With r2SCAN+SOC, we obtain for LaMnCoP2 [I-4m2] an orbital moments (spins along [1 −1 0], Co) of 0.069 μB.

With r²SCAN, we obtain for Cu2InAlSe4 [I-4, tetragonal] (temp. 300 K) a lattice thermal conductivity within one 100 nm grain (a) of 2.2 W/(m K), a lattice thermal conductivity within one 100 nm grain (b) of 2.2 W/(m K) and a lattice thermal conductivity within one 100 nm grain (c) of 2.0 W/(m K).

Calculations on Cs2TlBiF6 [Fm-3m] with r²SCAN yield a gap slope with pressure of -153 meV/GPa, a calculated gap slope with log volume of 5.03 eV, a calculated least direct gap slope with log volume of 5.03 eV and a hydrostatic bulk modulus of 33.0 GPa.

Calculations on Hf3MoAs6 [P21/m, monoclinic] with r2SCAN+rVV10 yield a density of 9.85 g/cm³, an energy above competing phases of 113 meV/atom, a cohesive energy of 5.16 eV/atom and a states at Fermi level of 0.20 per eV per atom.

With PET-OMat-S (machine-learned potential), we obtain for a neutral Sn-on-Si antisite in SnGe2SiSe8 [P-4] (48-atom cell, from the pure elements) a formation energy of 0.34 eV.

With r2SCAN+rVV10 with HSE06 band edges, we obtain for interstitial Pb in α-PbO [P4/nmm] (remark: further charges may be stable) a zero phonon line (hole capture at charge 0) of 1.34 eV, a relaxation energy (hole capture at charge 0) of 0.46 eV, a mean phonon energy (hole capture at charge 0) of 31 meV, a classical barrier to nonradiative capture (hole capture at charge 0) of 0.42 eV, an emission peak if radiative (hole capture at charge 0) of 0.88 eV and an emission width at 300 K (hole capture at charge 0) of 0.39 eV.

With GGA-PBEsol, we obtain for TiOsTe [F-43m] (remark: without LO-TO splitting) a highest zone-center phonon frequency of 227 cm⁻¹.

Calculations on K2PbSnSb2 [P3m1, trigonal] with PET-OMat-S (machine-learned potential) yield a lowest optical phonon at the zone centre (negative if imaginary) of 27.41 cm⁻¹.

Calculations on substitutional Mo on the Ti site at the TiSi(010)/Si(110) interface (1.59×10¹⁴ cm⁻²) with r²SCAN (remark: the contact is strongly strained; an idealized interface; this method failed its lab check) yield a segregation energy (from the interior of TiSi) of -0.29 eV.

With r2SCAN+rVV10, we obtain for C14H14BrNO5 [P21, monoclinic] an energy above hull of 340 meV/atom, a cohesive energy of 4.83 eV/atom and a density of 1.72 g/cm³.

Calculations on Rb2Al2Sb2O7 [P-3m1] (at 600 K) with r²SCAN yield a cubic forces at classical thermal displacements percent of harmonic of 25, a four phonon percent of heat carrying phonons scattering of 26 and a tunnelling percent of conductivity of 22.

Calculations on BaAu4 [I4/mmm, tetragonal] with r²SCAN yield a unscreened plasma energy of free electrons of 3.91 eV, a least unscreened plasma energy over polarisations of 2.33 eV, a plasmonic quality −ε1/ε2 at 633 nm of 0.54, a sunlight absorbed by an opaque piece of 44 %, a daylight through a 10 nm film of 42 % and a width of hyperbolic range of 0.19 eV.

Calculations on ScCa2BiO6 [R3] with r2SCAN+D3(BJ)-ATM (remark: doubtful) yield a hole mass (harmonic mean over directions) of 2.930 m_e.

Calculations on PuAl2 [Fd-3m] with r²SCAN yield a reflectance (450 nm) of 55 %, a reflectance (550 nm) of 53 %, a reflectance (633 nm) of 55 % and a reflectance (650 nm) of 56 %.

Calculations on holes in the valence band of C10H8CdCl2N2 [Pban, orthorhombic] with r2SCAN+SOC yield a highest power factor over relaxation time (300 K) of 11 ×10¹⁰ W/(m K² s), a highest power factor over relaxation time (600 K) of 15 ×10¹⁰ W/(m K² s) and a highest power factor over relaxation time (900 K) of 18 ×10¹⁰ W/(m K² s).

With AM05, we obtain for TaIrRhZn [I-4m2, tetragonal] (remark: doubtful: it includes the strain energy of another functional's geometry) a formation energy of -0.56 eV per atom.